MnRu3 in P63/mmc by DFT (r2SCAN) → ρλ product along the least favorable axis 9.30 ×10⁻¹⁶ Ω m², spin polarization of the current 22 %
NaLiInBr₃ in #11 by r2SCAN+rVV10 → E above hull 51 meV atom⁻¹, cohesive energy (E_coh) 3.02 eV/atom, mass per unit volume 3.66 g/cm^3